First-principles data

When tetragonal MoRuFe2 intermetallic (space group P4/mmm, #123) is calculated with revTPSS (remark: not the ground state), the magnetic moment is 2.06 μB/formula unit.
We ran r2SCAN on orthorhombic LSAO (SrLaAlO4) (space group P212121, #19) and found that its magnetic moment is 0.00 μB/formula unit.